{"compound": "WRb2OCl5", "space_group": "I4mm", "system": "+0.75% uniaxial strain along [001]", "method": "r²SCAN", "electronic DOS in a window of about ±0.2 eV centered on the Fermi energy [states/eV per atom]": 0.443, "ΔE vs. the undeformed cell [meV atom⁻¹]": 0.051, "σ (uniaxial, tension positive) [GPa]": 0.121}
{"compound": "PuYBr6", "space_group": "C2", "method": "r2SCAN+rVV10", "calculated smallest direct gap [eV]": 1.07, "calculated band gap including spin-orbit coupling [eV]": 0.90}
{"compound": "CuYS2", "space_group": "Pnma", "method": "r2SCAN with spin–orbit coupling", "ratio of electrical conductivity to relaxation time at 900 K without doping [×10¹⁸ per Ω m s]": 9e-05}
{"compound": "PbTe (111)/Cs2S3 (110) interface", "method": "r2SCAN+rVV10", "work of separation (WoS) [J/m2]": 0.406, "minimum interfacial distance [Å]": 2.91, "interfacial dipole [eV]": 0.804}
{"compound": "Sr2NdTaO6", "space_group": "P21/c", "system": "electrons", "method": "r2SCAN with spin–orbit coupling", "600 K Seebeck coefficient when doped to 1e+18 carriers per cubic centimeter [uV/K]": -618, "600 K Seebeck coefficient when doped to 1e+19 carriers per cubic centimeter [uV/K]": -423, "600 K Seebeck coefficient when doped to 1e+20 carriers per cubic centimeter [uV/K]": -249, "600 K Seebeck coefficient when doped to 1e+21 carriers per cubic centimeter [uV/K]": -131}
{"compound": "LaN (100)/SrTiN2 (001) interface", "method": "r2SCAN+rVV10", "work of separation (WoS) [J/m2]": 1.77, "minimum interfacial distance [Å]": 2.60, "interfacial dipole [eV]": 0.950}
{"compound": "Nb2YO6", "space_group": "C2/m", "system": "neutral O vacancy (V_O)", "method": "r²SCAN", "vacancy-induced change in total magnetic moment [μB]": 0.05}
{"compound": "PdNb2Ta", "space_group": "Cmmm", "method": "r²SCAN", "modulus of elasticity in shear [GPa]": 63.0, "Young modulus [GPa]": 170, "Poisson ratio": 0.35, "density [g/cm3]": 11.5, "hydrostatic bulk modulus [GPa]": 193, "universal anisotropy index A^U": 0.63}
{"compound": "Ba5SrAu5", "space_group": "C2/m", "system": "(010) surface, ending in Ba5SrAu5 over Ba5SrAu5", "method": "r²SCAN", "Au surface-atom displacement along the outward normal, referenced to the slab center [Å]": -0.03, "Sr surface-atom displacement along the outward normal, referenced to the slab center [Å]": -0.27}
{"compound": "C14H18F2N6O6", "space_group": "P-1", "method": "r2SCAN+rVV10", "electron effective mass for density of states calculations [mₑ]": 7.2, "effective conduction band density of states (300 K) [cm⁻³]": 4.8e+20, "energy separation between the two lowest conduction bands [eV]": 0.22, "hole mass [mₑ]": 23, "hole density-of-states effective mass [mₑ]": 15, "NV (300 K) [cm⁻³]": 1.4e+21}
{"compound": "RhSr2O3", "space_group": "Immm", "method": "r²SCAN", "elastic constant C11 [GPa]": 150, "elastic constant C12 [GPa]": 56.8, "elastic constant C13 [GPa]": 57.0, "elastic constant C22 [GPa]": 346, "elastic constant C23 [GPa]": 65.3, "elastic constant C33 [GPa]": 246}
{"compound": "FeMnCl5", "space_group": "C2/c", "method": "r2SCAN+U+rVV10 shifted to the HSE06 gap", "long-wavelength refractive index": 1.95, "high-frequency dielectric constant": 3.82, "refractive index at 589 nm": 2.36, "Δn (long-wavelength limit)": 0.065, "birefringence (λ = 589 nm)": 0.528, "direct-transition absorption onset at α = 1 × 10⁴ cm⁻¹ [eV]": 1.93}
{"compound": "CsErZnTe3", "space_group": "Cmcm", "method": "r²SCAN", "largest principal value of the r2SCAN BTE lattice thermal conductivity tensor at 300 K [W/m-K]": 1.54, "increase in κL from natural abundance to isotopically pure at 300 K in r2SCAN [%]": 0.6}
{"compound": "cadmium orthogermanate", "space_group": "P4322", "method": "HSE06", "formation energy [eV atom⁻¹]": -1.37}
{"compound": "4H-silicon carbide", "space_group": "P63mc", "system": "Ge substitutional on Si adjacent to a F substitutional on C (Ge_Si–F_C)", "method": "r²SCAN", "(3+/+) transition level above the valence band [eV]": 0.51, "(+/0) donor level above the valence band [eV]": 2.41, "(0/−) acceptor level above the valence band [eV]": 2.55}
{"compound": "Ba8RhAg2", "space_group": "C2/m", "method": "r2SCAN+rVV10", "Vzz(Rh) [×10²¹ V/m²]": -2.52, "EFG asymmetry parameter η at the Rh site": 0.46, "Vzz(Ag) [×10²¹ V/m²]": 6.91, "EFG asymmetry parameter η at the Ag site": 0.04}